Crystal, Space group, Functional, Result
La2NBr2F, "Ibam, No. 72", r2SCAN meta-GGA, shortest La–N bond length 2.34 Å; shortest La–F bond length 2.59 Å; shortest La–Br bond length 3.24 Å
ScPSe2S2, "P-1, No. 2", r²SCAN+rVV10, shortest P–S bond length 2.06 Å; shortest P–Se bond length 2.16 Å; shortest Sc–S bond length 2.65 Å
AgBa2Ge3, "Fmmm, No. 69", r2SCAN meta-GGA, distance between nearest germanium atoms 2.50 Å; shortest Ag–Ge bond length 2.61 Å; shortest Ba–Ge bond length 3.48 Å; shortest Ba–Ag bond length 3.57 Å
NiMnY2Ge4, "Amm2, No. 38", r2SCAN meta-GGA, shortest Ni–Ge bond length 2.27 Å; shortest Mn–Ge bond length 2.38 Å; shortest Y–Ge bond length 3.07 Å
IrFeO5, "P-1, No. 2", r²SCAN+U, shortest Ir–O bond length 1.81 Å; shortest Fe–O bond length 1.92 Å
Au4Sr2Ba3, "C2/m, No. 12", r2SCAN meta-GGA, shortest Sr–Au bond length 3.11 Å; shortest Ba–Au bond length 3.29 Å
Ca4SbTe3, "Pm-3m, No. 221", r²SCAN+rVV10, shortest Ca–Sb bond length 3.17 Å; shortest Ca–Te bond length 3.17 Å
CaBiBS4, C2/m, r²SCAN+rVV10, shortest B–S bond length 1.80 Å; shortest Bi–S bond length 2.55 Å; shortest Ca–S bond length 2.76 Å
ScNi2Ac3O9, "P-3m1, No. 164", r²SCAN+U, shortest Ni–O bond length 1.93 Å; shortest Sc–O bond length 2.04 Å; shortest Ac–O bond length 2.75 Å
Ca2CuRuO6, C2, r²SCAN+U, shortest Ru–O bond length 1.93 Å; shortest Cu–O bond length 1.99 Å; shortest Ca–O bond length 2.28 Å
Al6PdLa2Si4, "R-3m, No. 166", r2SCAN meta-GGA, shortest Al–Si bond length 2.51 Å; shortest Pd–Al bond length 2.53 Å; shortest La–Si bond length 3.07 Å
ordered Mg0.75Zn0.25O, "P4/mmm, No. 123", r2SCAN meta-GGA, shortest Mg–O bond length 2.09 Å; shortest Zn–O bond length 2.11 Å
GaInV4C2, "P-6m2, No. 187", r2SCAN meta-GGA, shortest V–C bond length 2.01 Å; shortest V–Ga bond length 2.69 Å; shortest V–In bond length 2.91 Å
Sr2P6O17, P21, r2SCAN meta-GGA, shortest P–O bond length 1.46 Å; shortest Sr–O bond length 2.47 Å
HgNaF4, "C2/m, No. 12", r2SCAN meta-GGA, shortest Hg–F bond length 2.07 Å; shortest Na–F bond length 2.32 Å
Pd6Fe2Sb, "Fmmm, No. 69", r2SCAN meta-GGA, shortest Fe–Pd bond length 2.57 Å; shortest Pd–Sb bond length 2.66 Å